{"formula": "NiCu3", "sg": "I4/mmm, tetragonal", "xc": "r2SCAN", "reflectance at 450 nm [%]": 59, "reflectance at 550 nm [%]": 64, "reflectance at 633 nm [%]": 65, "reflectance at 650 nm [%]": 65}
{"formula": "YCu3", "sg": "Pmmn, orthorhombic", "xc": "r2SCAN", "reflectance at 450 nm [%]": 50, "reflectance at 550 nm [%]": 63, "reflectance at 633 nm [%]": 71, "reflectance at 650 nm [%]": 72}
{"formula": "Ba2LuO4", "sg": "I4/mmm", "xc": "r2SCAN", "reflectance at 450 nm [%]": 4, "reflectance at 550 nm [%]": 30, "reflectance at 633 nm [%]": 31, "reflectance at 650 nm [%]": 30}
{"formula": "PdAu2Bi", "sg": "Pmmn", "xc": "r2SCAN", "reflectance at 450 nm [%]": 58, "reflectance at 550 nm [%]": 61, "reflectance at 633 nm [%]": 65, "reflectance at 650 nm [%]": 65}
{"formula": "Pd7Cu4Ag", "sg": "C2/m, monoclinic", "xc": "r2SCAN", "reflectance at 450 nm [%]": 56, "reflectance at 550 nm [%]": 62, "reflectance at 633 nm [%]": 65, "reflectance at 650 nm [%]": 66}
{"formula": "LaNbMnGe2", "sg": "I-4m2, tetragonal", "xc": "r2SCAN", "reflectance at 450 nm [%]": 45, "reflectance at 550 nm [%]": 50, "reflectance at 633 nm [%]": 47, "reflectance at 650 nm [%]": 46}
{"formula": "Ag2GaAl2", "sg": "P-3m1, trigonal", "xc": "r2SCAN", "reflectance at 450 nm [%]": 85, "reflectance at 550 nm [%]": 87, "reflectance at 633 nm [%]": 86, "reflectance at 650 nm [%]": 86}
{"formula": "Mg2Rh5Ge", "sg": "Pbam, orthorhombic", "xc": "r2SCAN", "reflectance at 450 nm [%]": 61, "reflectance at 550 nm [%]": 60, "reflectance at 633 nm [%]": 62, "reflectance at 650 nm [%]": 62}